First-principles data

formula & symmetry & system & theory & remark & result \\
\hline
CrZr2S4 & C2/m & - & r2SCAN meta-GGA & - & elastic constant C11 138 GPa; elastic constant C12 43.5 GPa; elastic constant C13 23.3 GPa; elastic constant C22 155 GPa; elastic constant C23 30.0 GPa; elastic constant C33 139 GPa \\
Cd1 Pb3 S2 Se2 & R-3m & - & HSE06 hybrid DFT & - & volume 26 Å³ per atom \\
Ir5 Mg1 Mo4 & P4/mmm & - & r2SCAN meta-GGA & - & unscreened plasma frequency 6.40 eV; rms Fermi velocity ⟨v_F²⟩^(1/2) 6.77 ×10⁵ m/s; ρ_0 × λ 8.48 ×10⁻¹⁶ Ω m²; lowest Drude plasma frequency 4.83 eV; largest principal value of ω_p 7.06 eV; resistivity scaling figure of merit ρλ for the best axis 7.04 ×10⁻¹⁶ Ω m² \\
Cl8 Na2 Sr1 Th1 & P2/m & - & r2SCAN+rVV10 & - & density of states effective mass for electrons 19 mₑ; effective density of states in the conduction band at 300 K 2.1e+21 cm⁻³; E_CB2 − E_CB1 0.04 eV; hole effective mass 4.6 mₑ; density-of-states mass m_d* for holes 7.8 mₑ; N_V (300 K) 5.5e+20 cm⁻³ \\
NiIn4Ag & P4/mmm & +0.5% biaxial strain in the (001) plane & MACE-MPA-0 (machine-learned potential) & - & volume 21 Å³ per atom \\
Ca3 Ga2 O6 & I4/mmm & (100) surface & r2SCAN meta-GGA & - & surface formation energy 1.0 J/m2 \\
Hf2Ti2Ru & R-3m & - & MACE-MPA-0 (machine-learned potential) & - & formation enthalpy -0.3 eV per atom \\
SiO2-doped Ta2O5 glass (18.2 mol% SiO2) & - & - & r2SCAN with HSE06's shift & a learned potential made the glass & theoretical Tauc band gap 4.75 eV; RI at 633 nm 2.048 \\